orthorhombic La2InSbO7 [Imma, orthorhombic], at 300 K / r2SCAN / lattice thermal conductivity 4.7 W/(m K) / isotopically pure lattice thermal conductivity 4.7 W/(m K) / lattice thermal conductivity in 100 nm grains 3.1 W/(m K) / lattice thermal diffusivity 2.0 mm²/s / isochoric heat capacity 2.35 MJ/(m³ K) / heat capacity weighted anharmonic linewidth percent of frequency 2.5
monoclinic IrPTe [P2_1/c, monoclinic], at 600 K / r2SCAN / lattice thermal conductivity (a) 17 W/(m K) / lattice thermal conductivity (b) 18 W/(m K) / lattice thermal conductivity (c) 20 W/(m K)